Simulation summary

WTaCuO7 (C2/c) was studied in r2SCAN+rVV10, where its total spin moment equals 0.00 μB per formula unit.
MoCuF6 (P3) was studied in N12 (remark: doubtful), where its total magnetic moment equals 0.30 μB/formula unit.
Within DFT-r2SCAN, Pt4Eu5 (Pnma) is found to have a net moment per formula unit of 35.09 μB.
Within DFT-r2SCAN, Ga2AgCo4Fe (P4/mmm) (remark: another spin order may be lower) is found to have a net magnetic moment of 7.89 μB/formula unit.
Within DFT-HSE06, NiLiC2O6 (R-3) (remark: another spin order may be lower) is found to have a total magnetic moment per formula unit of 1.0 μB.
ZrHf5C5 (Cm) was studied in DFT-r2SCAN, where its net magnetisation equals 0.00 μB per formula unit.
Within r2SCAN+rVV10, Al2SrSi2 (P-3m1) is found to have a total spin moment of 0.00 μB/formula unit.
Within DFT-r2SCAN, Pt2ZrSc (Fm-3m) is found to have a net magnetic moment of 0.00 μB per formula unit.
SnPtSc (P-62c) was studied in DFT-r2SCAN, where its total spin moment per formula unit equals 0.00 μB.
PtNaH2 (R-3m) was studied in DFT-r2SCAN, where its net moment per formula unit equals 0.00 μB.
Ti4LiO8 (Cm) was studied in DFT-r2SCAN (remark: the magnetic order is undecided), where its magnetic moment equals 1.00 μB/formula unit.
FeMo3S4 (P-1) was studied in DFT-r2SCAN, where its total spin moment equals 0.00 μB/formula unit.
Within DFT-r2SCAN, Re3TiSc2 (R-3m) is found to have a net magnetisation of 0.00 μB per formula unit.
Within HSE06+D3, CuAgKSbS4 (I-4) is found to have a magnetic moment of 0.00 μB per formula unit.
Within r2SCAN+rVV10, Se3O4 (P3121) is found to have a magnetic moment per formula unit of 0.00 μB.
Within r2SCAN+rVV10, In24FeAs7Te24 (Cm) is found to have a magnetic moment per formula unit of 1.00 μB.
Within DFT-r2SCAN, In2Rh2RuHf (P3m1) is found to have a net magnetisation of 0.00 μB per formula unit.
Eu2Cu4As5 (I4/mmm) was studied in DFT-r2SCAN, where its magnetic moment per formula unit equals 0.00 μB.
PuInK2O6 (Fm-3m) was studied in DFT-r2SCAN, where its net magnetic moment equals 0.00 μB per formula unit.
Within DFT-r2SCAN, FeOsBaO6 (P312) (remark: other calculations of this phase find no net moment) is found to have a total spin moment of 2.00 μB/formula unit.
Within PBEsol+SOC, Cd5CoLa (P4/mmm) (remark: another spin order may be lower) is found to have a total magnetic moment of 1.27 μB per formula unit.
Within r2SCANh, anti-K2NiF4-type Ca4P2O is found to have a total spin moment of 0.00 μB/formula unit.
Within DFT (LDA), Ni5Ir (Cmmm) is found to have a total spin moment per formula unit of 2.26 μB.
anti-ThCr2Si2-type BiGd2O2 was studied in DFT-PBEsol (remark: other calculations of this phase find no net moment), where its total magnetic moment per formula unit equals 14.00 μ_B.
YCe2Cs2S6 (C2/m) was studied in r2SCAN+rVV10, where its total magnetic moment equals 1.00 μB per formula unit.
Within DFT-r2SCAN, SnLi (Imma) is found to have a magnetic moment per formula unit of 0.00 μB.
Ni3ErSi2 (P6/mmm) was studied in DFT-HSE06 (remark: doubtful: the cells may be in different spin or electronic states, so their differences needn't come from the stated change; another spin order may be lower), where its magnetic moment per formula unit equals 3.49 μB.
L21 GaFeNi2 was studied in DFT-r2SCAN, where its magnetic moment per formula unit equals 3.8 μB.
Tc3B4C (P63/mmc) was studied in DFT-r2SCAN, where its total spin moment per formula unit equals 0.00 μB.
Within DFT-r2SCAN, GaIr2Mn4Si (P-4m2) is found to have a magnetic moment per formula unit of 0.95 μB.
Lu3O4 (C2/c) was studied in DFT-r2SCAN, where its net magnetic moment equals 0.00 μB per formula unit.
Within WC, CuMn4S8 (F-43m) (remark: not the ground state) is found to have a magnetic moment of 11.23 μB per formula unit.